Task: estimate the DFT-HSE06 result for a neutral missing Bi atom (v_Bi) (3-fold site) in Bi₅Au₃Sb in P31m (27-atom cell, from the pure elements) (remark: doubtful: it includes the strain energy of another functional's geometry).
Answer: ΔEf 0.02 eV

Q: What does DFT-r2SCAN give for a neutral missing P atom (v_P) in SrP₂ in P2₁/c (site 4e at 0.29 0.63 0.93, P-rich)?
A: The ΔEf is 1.38 eV.

Q: What does DFT-PBEsol give for a neutral Sc vacancy (15-fold site) in Sc5As3 in P63/mcm (48-atom cell, Sc-rich)?
A: The ΔEf is 2.40 eV.

Task: estimate the BEEF-vdW result for a neutral missing Se atom (v_Se) (next to 2 Sn and 1 Ti) in PtSn₂TiSe₈ in P2/m (24-atom cell, from the pure elements) (remark: doubtful: it includes the strain energy of another functional's geometry).
Answer: ΔEf 0.63 eV

Q: What does DFT-r2SCAN give for a neutral Fe vacancy in Fe2CoNiPt2 in Fdd2 (Fe-rich)?
A: The ΔEf is 1.82 eV.

Q: What does DFT-PBEsol give for a neutral native O interstitial (Oᵢ) in Al₄VO₇ in Cmcm (24-atom cell, from the pure elements)?
A: The ΔEf is -3.44 eV.

Q: What does DFT-r2SCAN give for a neutral missing S atom (v_S) (site 3 of 3) in Cu₂BaGeS₃Se in P1 (32-atom cell, from the pure elements)?
A: The ΔEf is 1.82 eV.

Q: What does DFT-HSE06 give for a neutral missing Ni atom (v_Ni) (next to 7 Fe, 4 Ni and 1 Si) in Ni₆Fe₅Si in C2/m (24-atom cell, from the pure elements) (remark: doubtful: it includes the strain energy of another functional's geometry)?
A: The ΔEf is 1.78 eV.

Task: estimate the DFT-r2SCAN result for a neutral missing Pt atom (v_Pt) in InPt₅P in P4/mmm (site 1a at 0 0 0, Pt-rich).
Answer: ΔEf 0.67 eV

Q: What does DFT-r2SCAN give for a neutral Si vacancy (next to 1 Ge and 3 Si) in Sn5Ge3Si6 in P1 (28-atom cell, from the pure elements)?
A: The ΔEf is 2.16 eV.

Task: estimate the DFT-r2SCAN result for a neutral missing O atom (v_O) in MgSrBa₂O in P4/mmm (30-atom cell, from the pure elements).
Answer: ΔEf 5.99 eV

Q: What does DFT-PBEsol give for a neutral missing Nb atom (v_Nb) (14-fold site) in AlMn₅Nb₄ in P4/mmm (40-atom cell, from the pure elements)?
A: The ΔEf is 3.91 eV.

Q: What does r2SCAN+rVV10 give for a neutral S antisite on the Te site (S_Te) (site 5 of 5) in Hg₄Cd₂STe₅ in P3m1 (36-atom cell, from the pure elements) (remark: doubtful: it includes the strain energy of another functional's geometry)?
A: The ΔEf is 0.07 eV.

Task: estimate the DFT-r2SCAN result for a neutral Pd vacancy in Y5PdAl4 in P4/mmm (Pd-rich).
Answer: ΔEf 2.20 eV

Q: What does r2SCAN+rVV10 give for a neutral missing La atom (v_La) in BiNiLa₂ in Pnma (site 4c at 0.28 0.25 0.95, La-rich)?
A: The ΔEf is 2.78 eV.

Q: What does r2SCAN+U give for a neutral missing Fe atom (v_Fe) in FeB₄O₇ in P2₁/m (Fe-rich)?
A: The ΔEf is 3.40 eV.

Q: What does DFT-r2SCAN give for a neutral native Ga interstitial (Gaᵢ) in Al₄GaAg₃Sr₂ in P4̄m2 (30-atom cell, from the pure elements) (remark: doubtful: a label or description may not fit the structure that was computed)?
A: The ΔEf is 0.92 eV.

Q: What does DFT (LDA) give for a neutral Cu interstitial in MnCr2GeS6 in R3 (30-atom cell, from the pure elements) (remark: doubtful: it includes the strain energy of another functional's geometry)?
A: The ΔEf is -0.42 eV.

Task: estimate the DFT-r2SCAN result for a neutral missing N atom (v_N) in ZrSc₂N₂ in Immm (N-rich).
Answer: ΔEf 4.70 eV

Q: What does r2SCAN+SOC give for a neutral Ti antisite on the Mo site (Ti_Mo) (next to 4 Mo and 4 Ti) in Mo₂NbTi in F4̄3m (32-atom cell, from the pure elements)?
A: The ΔEf is 0.18 eV.

Task: estimate the DFT-r2SCAN result for a neutral missing N atom (v_N) in WZnN₂ in P6₃mc (site 2b at 1/3 2/3 0.61, N-rich).
Answer: ΔEf 3.06 eV

Task: estimate the r2SCAN+rVV10 result for a neutral missing Si atom (v_Si) (next to 1 C) in GeSi₆C in Amm2 (64-atom cell, from the pure elements).
Answer: ΔEf 2.07 eV

Q: What does r2SCAN+D3(BJ) give for a neutral missing Sb atom (v_Sb) (site 4 of 4) in Al₅GaSb₆ in Pmm2 (48-atom cell, from the pure elements) (remark: doubtful)?
A: The ΔEf is 3.82 eV.

Q: What does DFT-PBEsol give for a neutral Cr antisite on the Pd site (Cr_Pd) in L12 Pd₃Cr (32-atom cell, Cr-rich)?
A: The ΔEf is 0.48 eV.

Q: What does PET-OMat-S (machine-learned potential) give for a neutral Nb vacancy (site 1 of 4) in Nb4MoCN4 in P3m1 (40-atom cell, from the pure elements)?
A: The ΔEf is 4.14 eV.

Q: What does DFT-HSE06 give for a neutral Ni antisite on the Co site (Ni_Co) in Ni₃Co₃Fe in P6₃/m (28-atom cell, from the pure elements) (remark: doubtful: it includes the strain energy of another functional's geometry)?
A: The ΔEf is -0.26 eV.

Task: estimate the r2SCAN+D3(BJ)-ATM result for a neutral F vacancy in NaBiF6 in R-3 (32-atom cell, from the pure elements) (remark: doubtful: it includes the strain energy of another functional's geometry).
Answer: ΔEf 2.71 eV

Task: estimate the PET-MAD-S 1.6+D3(BJ) (machine-learned potential) result for a neutral Sb antisite on the S site (Sb_S) in Sb₄Te₂S in R3̄m (28-atom cell, from the pure elements).
Answer: ΔEf 1.05 eV

Task: estimate the DFT (LDA) result for a neutral missing O atom (v_O) (next to 1 W) in tungsten trioxide in P6₃/mcm (24-atom cell, O-rich) (remark: doubtful: it includes the strain energy of another functional's geometry).
Answer: ΔEf 4.74 eV

Q: What does r2SCAN+SOC give for a neutral Pt vacancy (next to 1 As, 7 Cu and 4 Pt) in Pt6Cu5As in Immm (36-atom cell, from the pure elements) (remark: doubtful: it includes the strain energy of another functional's geometry)?
A: The ΔEf is 1.31 eV.

Task: estimate the DFT (LDA) result for a neutral missing Se atom (v_Se) (site 4 of 4) in Sc₂GeSe₄ in R3m (28-atom cell, from the pure elements) (remark: doubtful: it includes the strain energy of another functional's geometry).
Answer: ΔEf 3.85 eV

Task: estimate the PET-OMat-S (machine-learned potential) result for a neutral missing Nb atom (v_Nb) in Co₄IrNb in F4̄3m (24-atom cell, from the pure elements).
Answer: ΔEf 3.94 eV